{"compound": "NaTlO2", "space_group": "R-3m", "method": "PET-OMat-S (machine-learned potential)", "volume of the unit cell (hexagonal axes) [Å³]": 169.2, "number of atoms in the cell": 12}
{"compound": "Ge3Si", "space_group": "R-3m", "method": "GFN1-xTB (tight binding)", "unit cell volume (hexagonal axes) [Å³]": 569.6, "number of atoms in the cell": 24}
{"compound": "Eu₃NbO₇", "space_group": "P-1, triclinic", "method": "r2SCAN", "unit-cell volume (22 atoms) [Å³]": 304.7}
{"compound": "BaSr2Ca3As6", "space_group": "R32", "method": "PBEsol", "conventional cell volume (hexagonal axes) [Å³]": 1038, "number of atoms in the cell": 36}
{"compound": "CaCl2F12", "space_group": "P-3", "method": "r2SCAN", "conventional cell volume (15 atoms) [Å³]": 223.5, "volume per atom [Å³]": 14.90}
{"compound": "Co3Ag3Sb2", "space_group": "P4mm", "method": "PBEsol", "conventional cell volume (8 atoms) [Å³]": 124.9}
{"compound": "Hg₆S₂SeTe₃", "space_group": "C2/m, monoclinic", "method": "r2SCAN", "unit cell volume (Z = 2) [Å³]": 603.9}
{"compound": "AlIr₄Ti₅", "space_group": "P4/mmm, tetragonal", "method": "PBEsol", "cell volume V (10 atoms) [Å³]": 148.5}
{"compound": "NbPd₂Zn₃", "space_group": "P4mm, tetragonal", "method": "r2SCAN", "cell volume (Z = 1) [Å³]": 88.14}
{"compound": "AuGeMgSiSr", "space_group": "C222₁, orthorhombic", "method": "HSE12+SOC", "unit-cell volume [Å³]": 418.9, "number of atoms in the cell": 20}
{"compound": "CaPd₃", "space_group": "Pm-3m, cubic", "method": "PBEsol", "conventional cell volume [Å³]": 66.28, "number of atoms in the cell": 4}
{"compound": "cubic trirubidium antimonide", "space_group": "Fm-3m, cubic", "method": "PET-OMAD-S (machine-learned potential)", "conventional cell volume (16 atoms) [Å³]": 669.8}